Compound; Symmetry; System; Theory; Remark; Result
C32H24N2O8Rh2; C2/m; (001) slab, H-terminated, with C, 2 H, 2 C, 2 C, 2 H, C, H, C, C, 2 H and C2O2 beneath; r²SCAN+rVV10; -; mean tensile surface stress (τ_11 + τ_22)/2 0.0 N/m
Ru(0001) on scheelite-type PbWO4(001); -; -; r²SCAN+rVV10; -; metal–substrate distance 1.88 Å
La2Au4ZnGa3; P-4m2; -; r²SCAN; -; "elastic stiffness constant C11 150 GPa; elastic stiffness constant C12 59.2 GPa; elastic stiffness constant C13 89.1 GPa; elastic stiffness constant C33 137 GPa; elastic stiffness constant C44 37.0 GPa; elastic stiffness constant C66 17.7 GPa"
ordered Sr0.5Ca0.5MoO4; I-4m2; (101) slab, Sr-terminated, with 2 O beneath, from the bulk band edges; r²SCAN; -; E_vac − E_CBM 1.8 eV
KAuS2; P4/mbm; -; PET-OMat-S (machine-learned potential); -; "shear modulus (VRH average) 10.11 GPa; VRH Young's modulus 26.84 GPa; elastic tensor component C11 33.17 GPa; elastic tensor component C12 16.38 GPa; elastic tensor component C13 12.25 GPa; elastic tensor component C33 110.2 GPa"
CuGaAl4; C2/m; -; r²SCAN; -; "hyperbolic bandwidth 0.00 eV; average interband dielectric loss factor ε″ over the 800–2500 nm band 70"
ordered CaHf0.5Ti1.5Ir2; C222; -; MACE-MPA-0 (machine-learned potential); -; K_0 111 GPa
C8H20Cl4O6Tc; Fdd2; -; r²SCAN+rVV10; -; calculated lowest direct bandgap 2.49 eV
Y3Au2Ga9; Immm; -; r²SCAN; -; "⟨V_Bader⟩(Y) 16.2 Å³; ⟨V_Bader⟩(Au) 23.8 Å³; ⟨V_Bader⟩(Ga) 18.6 Å³"
NbVNi3; Cmcm; -; r²SCAN; -; mean atomic volume 12 Å³ per atom
In2SiF6; Fmmm; -; r²SCAN+rVV10; -; "d_NN(Si–F) 1.69 Å; d_NN(In–F) 2.47 Å"
Sc2Rh5GaB2; P4/mbm; p-type carriers; r²SCAN + spin-orbit coupling; The undoped crystal's own electrons and holes change the coefficient by 10 μV/K or more up to 10²¹ per cm³ at 300 K, up to 10²¹ at 600 K and up to 10²¹ at 900 K, and the second set's often at heavier doping and lower temperature too. Those values hang on the overlap, and on giving electrons and holes the same relaxation time. r2SCAN can close a real gap. HSE06 gives these bands no gap; "thermopower at 600 K for a doping level of 1e+18 cm⁻³ 36 μV/K; thermopower at 600 K for a doping level of 1e+19 cm⁻³ 36 μV/K; thermopower at 600 K for a doping level of 1e+20 cm⁻³ 35 μV/K; thermopower at 600 K for a doping level of 1e+21 cm⁻³ 29 μV/K"
LaInSe2; Amm2; holes; r²SCAN + spin-orbit coupling; The undoped crystal's own electrons and holes change the coefficient by 10 μV/K or more up to 10¹⁸ per cm³ at 300 K, up to 10¹⁹ at 600 K and up to 10²⁰ at 900 K, and the second set's often at heavier doping and lower temperature too. Those values hang on the gap, and on giving electrons and holes the same relaxation time. r2SCAN usually makes a gap too narrow. HSE06 gives these bands a gap of 0.32 eV; "maximum S²σ/τ at 300 K for abs(S) ≥ 100 μV/K 3.7 ×10¹⁰ W/(m K² s); maximum S²σ/τ at 600 K for abs(S) ≥ 100 μV/K 14 ×10¹⁰ W/(m K² s); maximum S²σ/τ at 900 K for abs(S) ≥ 100 μV/K 34 ×10¹⁰ W/(m K² s)"
Hf2GaC; P63/mmc; neutral Ga vacancy, Ga-rich; r²SCAN; -; E_form 2.9 eV
amorphous GaLaO3/GaN gate stack; -; -; r²SCAN with hybrid band edges; a learned potential made the glass; valence band offset (hole barrier) 0.878 eV
Zr4Ir2N; Fd-3m; -; r²SCAN; -; mean atomic volume 17 Å³ per atom
Co3Ni; P-6m2; -; r²SCAN; -; "Bader partial charge averaged over Co sites 0.04 e; Bader partial charge averaged over Ni sites -0.11 e"
Ta2WCo; Fm-3m; lattice fixed to that of Ta2WRu; r²SCAN; -; softest optical mode frequency at q = 0 (negative if unstable) 144.8 cm-1
MgHg5S2Te4; P3m1; -; r²SCAN; -; mean atomic volume 32 Å³ per atom
FeV(BO3)2; R-3; start: r²SCAN; spin-polarised G0W0 from r²SCAN (with r²SCAN+U's spin-orbit coupling added); -; "CBM spin splitting (G0W0+SOC, r²SCAN starting point) 1.64 eV; onset of unoccupied d states measured from the conduction band bottom (G0W0+SOC, r2SCAN starting point) 0.00 eV"
Cs2Te3; Immm; substitutional Sb impurity at the Te site (Sb(Te)) (4-fold site), on 1 of 21 sublattice sites; HSE; doubtful: the cells may differ in a second way, such as a distortion that only some of them made, so their differences needn't come from the stated change; "calculated widest band gap in the vicinity of the Fermi level 0.922 eV; calculated ε(lowest unoccupied) − ε(highest occupied) 0.922 eV"
amorphous In2O3-Al2O3-ZnO (molar ratio 66.4:20.6:13.1); -; -; r²SCAN+rVV10; a learned potential made the glass; "Cahill-Pohl lower limit to the thermal conductivity at 300 K 0.96 W/mK; high-T Cahill-Watson-Pohl minimum thermal conductivity 1.1 W/mK; v_L 5.33 km s⁻¹; shear wave speed 2.66 km s⁻¹"
SnV3O9; Cc; -; r²SCAN+U; -; "d_NN(V–O) 1.68 Å; d_NN(Sn–O) 2.03 Å"
Zr2IrGa3; Cm; -; r²SCAN; -; formation energy -0.7 eV per atom
Hf3V3C5N; P4/mmm; -; MACE-MPA-0 (machine-learned potential); without LO-TO splitting; highest Γ-point phonon frequency 693 cm-1
BaIn6Bi4; P-6m2; -; r²SCAN+rVV10; -; "⟨V_Bader⟩(Ba) 31.9 Å³; ⟨V_Bader⟩(In) 28.8 Å³; ⟨V_Bader⟩(Bi) 37.5 Å³"
UPt2; Cmcm; -; r²SCAN; -; crystal density 17.7 g/cc
LaHBrI; P63mc; -; rVV10; -; formation energy -1.7 eV per atom
PdCrO2 delafossite; -; -; PBE0; -; mean atomic volume 11 Å³ per atom
Zr3Fe8Ir; R3m; -; r²SCAN; -; formation energy -0.2 eV per atom
tetragonal HfH2(101)/fcc Cu(100) stack, fit 4; -; -; r²SCAN+rVV10; -; "work of separation W_sep 2.67 J/m^2; smallest cross-interface atomic separation 1.75 Å; ΔΦ (HfH2 relative to Cu) -0.945 eV"
LaRh2Si2C; I4/mmm; -; LDA; -; calculated band gap 0.0 eV